First-principles data

PET-OMat-S (machine-learned potential) predicts that Fe6ZrGe4 in R-3m (remark: not the ground state) has a unit cell volume (hexagonal axes, 33 atoms) of 447.3 Å³ and a volume per atom of 13.55 Å³.
HSEsol gives Mg2HgZnSe3S in Cm a volume of the unit cell of 392.9 Å³ and a number of formula units Z of 2.
PBEsol predicts that PdNiGe2 in Pmc21 has a volume of the unit cell (8 atoms) of 115.5 Å³.
PBEsol gives Ba2TaSnO6 in P4/mmm a unit cell volume of 143.7 Å³ and a number of formula units Z of 1.
r2SCAN predicts that Sc4V23HgGe24 in C2 has a conventional cell volume (Z = 2) of 1591 Å³.
r2SCAN predicts that V3InN4 in Pm-3m (remark: not the ground state; doubtful) has a volume of the unit cell (Z = 1) of 80.78 Å³.
vdW-DF3-opt2 predicts that Cs3ClBr2 in P-3m1 has a unit cell volume of 268.3 Å³ and a number of atoms in the cell of 6.
r2SCAN+rVV10 gives SrMg2N2 in P-3m1 a cell volume of 71.15 Å³ and a number of atoms in the cell of 5.
r2SCAN gives Cr2FeIr in Pmmm a unit cell volume (4 atoms) of 53.68 Å³ and a volume per atom of 13.42 Å³.
PBEsol gives PtBiSe in P2_13 a unit-cell volume (Z = 4) of 268.0 Å³.
PBE+D3(BJ) gives RuBiO3 in R-3 a conventional cell volume (hexagonal axes, 30 atoms) of 439.5 Å³ and a volume per atom of 14.65 Å³.
r2SCAN predicts that Ca2AuN in Cmcm has a volume of the conventional unit cell (16 atoms) of 314.6 Å³ and a volume per atom of 19.66 Å³.
MACE-MPA-0 (machine-learned potential) gives Zr4C3N in Pm-3m a volume of the unit cell of 103.0 Å³ and a number of formula units Z of 1.
PBEsol predicts that TiMoCN in P4mm has a unit cell volume (8 atoms) of 78.29 Å³.
r2SCAN+rVV10 gives KPt2ZnGa2 in P4/nmm a volume of the unit cell (Z = 2) of 244.9 Å³.
r2SCAN gives Th2O2SeS in P4/nmm a unit cell volume of 222.5 Å³ and a number of formula units Z of 2.
r2SCAN gives Fe2CoPt3Ni2 in R3m a unit cell volume (hexagonal axes, Z = 3) of 313.4 Å³.
LAK predicts that Cs5AuO2Te in P4/mmm has a unit-cell volume of 362.8 Å³, a number of atoms in the cell of 9 and a volume per atom of 40.31 Å³.
rev-vdW-DF2 predicts that ZrReS2Se2 in P-6m2 has a cell volume V (6 atoms) of 127.7 Å³.
PBEsol predicts that BaZnSeS in P2/m has a cell volume (Z = 2) of 256.4 Å³.
HSE06 gives K2Ge2O5 in P2_1/c a unit cell volume of 645.8 Å³ and a number of atoms in the cell of 36.
PBEsol+D3(BJ) gives PS2 in P-3m1 a conventional cell volume of 48.93 Å³ and a number of atoms in the cell of 3.
r2SCAN+U gives Mn3Cr3W2O16 in P1 a unit cell volume of 268.8 Å³ and a number of atoms in the cell of 24.
r2SCAN predicts that Cd4MgZnSe5Te in Cm has a volume of the conventional unit cell (24 atoms) of 682.3 Å³.
r2SCAN+rVV10 predicts that In2PAs in Pca21 has a cell volume of 390.9 Å³, a number of formula units Z of 4 and a volume per atom of 24.43 Å³.
PBEsol predicts that Lu2NiZn in Fm-3m has a cell volume of 297.1 Å³, a number of atoms in the cell of 16 and a volume per atom of 18.57 Å³.
BEEF-vdW gives La2AsSe in P4/mmm a conventional cell volume of 117.5 Å³, a number of formula units Z of 1 and a volume per atom of 29.39 Å³.
PET-OMat-S (machine-learned potential) predicts that ScAlN2 in P3m1 has a unit cell volume of 50.37 Å³ and a number of formula units Z of 1.
PBEsol predicts that ZrTaAlC in P-3m1 has a conventional cell volume (Z = 2) of 123.9 Å³.
PBE predicts that ErMn2BSi in Cmcm has a unit cell volume (Z = 4) of 279.2 Å³.
r2SCAN+rVV10 gives Nd(OH)2F in P21/m a cell volume V (12 atoms) of 126.4 Å³ and a volume per atom of 10.53 Å³.
PBE predicts that Li2Zn2GaSb in Pm has a cell volume of 335.1 Å³ and a number of atoms in the cell of 18.